At the r2SCAN meta-GGA level, Pd2Zn3 in R-3m shows a unit cell volume (hexagonal axes) of 210.8 Å³ and a number of formula units Z of 3.